## TiMoB2 [Pmc21]
r2SCAN results
volume of the conventional unit cell: 82.24 Å³
number of formula units Z: 2

## Ba2SiGe3 [#44]
PBEsol results
volume of the conventional unit cell: 320.2 Å³
number of formula units Z: 2

## SmH2 [Fm-3m]
r2SCAN results
volume of the conventional unit cell (Z = 4): 155.0 Å³
volume per atom: 12.92 Å³

## Li4Ag2In [C2/m]
r2SCAN+rVV10 results
volume of the conventional unit cell (14 atoms): 237.7 Å³

## rock-salt SnAs [#225]
optB86b-vdW results
volume of the conventional unit cell: 192.4 Å³
number of atoms in the cell: 8

## NiSr2BaO4 [#15]
HSE06 results
volume of the conventional unit cell (32 atoms): 528.1 Å³

## Zn4O3Te [#121]
r2SCAN results
volume of the conventional unit cell (Z = 2): 236.8 Å³
volume per atom: 14.80 Å³

## CoNiSi2 [#123]
PET-OMat-S (machine-learned potential) results
volume of the conventional unit cell: 43.78 Å³
number of formula units Z: 1

## TaSi5Mo2Ru4 [I4/mmm]
r2SCAN results
volume of the conventional unit cell: 322.1 Å³
number of formula units Z: 2
volume per atom: 13.42 Å³

## Ga3MoZr [#194]
r2SCAN results
volume of the conventional unit cell: 178.8 Å³
number of formula units Z: 2

## AgKO2 [#15]
r2SCAN+D3(BJ) results
volume of the conventional unit cell (16 atoms): 306.1 Å³

## ZnCdCa2Te2Se2 [#25]
r2SCAN+SOC results
volume of the conventional unit cell: 269.9 Å³
number of formula units Z: 1
volume per atom: 33.73 Å³

## PbTi2O [#194]
r2SCAN results
volume of the conventional unit cell (8 atoms): 122.4 Å³

## Ni2Pt2Co2RuMn [#123]
MACE-MPA-0 (machine-learned potential) results
volume of the conventional unit cell: 209.0 Å³
number of atoms in the cell: 16
volume per atom: 13.07 Å³

## V4CaO6 [#15]
r2SCAN+U results
volume of the conventional unit cell (44 atoms): 456.7 Å³

## ZnCuSc [#63]
PBEsol results
volume of the conventional unit cell: 187.9 Å³
number of atoms in the cell: 12

## RuNbSr2O6 [#87]
r2SCAN results
volume of the conventional unit cell: 252.0 Å³
number of atoms in the cell: 20
volume per atom: 12.60 Å³

## CdI2-type HfS2
rev-vdW-DF2 results
volume of the conventional unit cell (Z = 1): 66.66 Å³

## SrCa3Te4 [Pm-3m]
r2SCAN results
volume of the conventional unit cell: 270.9 Å³
number of formula units Z: 1
volume per atom: 33.86 Å³

## HP2-SiS2 [#14]
PET-OMAD-S (machine-learned potential) results
volume of the conventional unit cell: 794.1 Å³
number of atoms in the cell: 36

## Ti2ZnBaN4 [#40]
r2SCAN+rVV10 results
volume of the conventional unit cell: 529.3 Å³
number of formula units Z: 4

## Cu2Hf2Th2O [#139]
r2SCAN results
volume of the conventional unit cell (Z = 2): 280.4 Å³

## MgCa5S6 [#12]
r2SCAN results
volume of the conventional unit cell (Z = 2): 533.0 Å³

## TiIn2S2 [#164]
r2SCAN+rVV10 results
volume of the conventional unit cell (5 atoms): 109.1 Å³